DFT results

| Crystal | Symmetry | Method | Remark | E_form [eV/atom] |
|---|---|---|---|---|
| Sr2PdCu3Sn4 | P-4m2 | r2SCAN meta-GGA | - | -0.44 |
| triclinic C14H12CoN2O10 | P-1, triclinic | r2SCAN+rVV10 | - | -0.60 |
| rhombohedral Hf3S | R-3c, rhombohedral | r2SCAN+rVV10 | doubtful: it includes the strain energy of another functional's geometry | -0.73 |
| Ga2Al3 | R-3m | r2SCAN-L | doubtful: it includes the strain energy of another functional's geometry | 0.09 |